First-principles data

DFT (PBEsol) gives ZnLiCsO2 [P3m1, trigonal] a unit-cell volume (Z = 1) of 71.93 Å³.
r2SCAN+U+rVV10 predicts that Li4Fe3GaO8 [P-4m2] has a unit-cell volume of 140.6 Å³ and a number of atoms in the cell of 16.
DFT (PBEsol) predicts that ZrNi2Cu [P4/mmm] has a unit-cell volume (Z = 1) of 53.42 Å³ and a volume per atom of 13.35 Å³.
r2SCAN meta-GGA gives wurtzite LiF [P6_3mc, hexagonal] a unit-cell volume of 39.36 Å³, a number of formula units Z of 2 and a volume per atom of 9.840 Å³.
r2SCAN meta-GGA gives Hf2CaBaO6 [P4/mmm, tetragonal] a unit-cell volume (10 atoms) of 140.8 Å³.
DFT (PBEsol) predicts that Ga5InSb5As [P3m1, trigonal] has a unit-cell volume (12 atoms) of 342.4 Å³.
r2SCAN meta-GGA gives Be4Zn2S3Se3 [P3m1] a unit-cell volume of 210.8 Å³ and a number of formula units Z of 1.
DFT (PBEsol) gives SrZnOTe [Cmc21] a unit-cell volume of 369.3 Å³, a number of formula units Z of 4 and a volume per atom of 23.08 Å³.